First-principles data

compound & space group & theory & result & measured \\
\hline
OsSb2 & Pnnm & r2SCAN & shear modulus μ 98.9 GPa; Young's modulus of elasticity 240 GPa; transverse contraction ratio 0.21; theoretical density 11.1 g cm⁻³; bulk modulus 137 GPa; universal anisotropic index 0.52 & density 11.291 g/cm³ (loellingite) \\
Zr$_{6}$Ta$_{2}$O$_{17}$ & #46 & r2SCAN & shear modulus μ 96 GPa; Young's modulus of elasticity 249 GPa & - \\
Ti2Fe & Cmcm & r2SCAN & shear modulus μ 71.6 GPa; Young's modulus of elasticity 177 GPa; transverse contraction ratio 0.24; theoretical density 5.83 g cm⁻³; bulk modulus 111 GPa; universal anisotropic index 0.19 & - \\
La$_{2}$Ru$_{2}$In$_{3}$ & #2 & r2SCAN & shear modulus μ 34.3 GPa; Young's modulus of elasticity 89.9 GPa; transverse contraction ratio 0.31; theoretical density 8.34 g cm⁻³; bulk modulus 75.1 GPa; universal anisotropic index 1.3 & - \\